First-principles data

Crystal	Space group	Functional	Remark	Magnetic moment [μB per formula unit]
CdO14Pb3Ru4	R-3m, #166	r2SCAN+U	the magnetic order is undecided	6.04
Ni8V	I4/mmm, #139	DFT (PBEsol)	the magnetic order is undecided	1.33
Hf5O36Sr24Zr	P-3, #147	r2SCAN0	-	0.00
C2CuNb4	P6_3/mmc, #194	DFT (r2SCAN)	-	0.00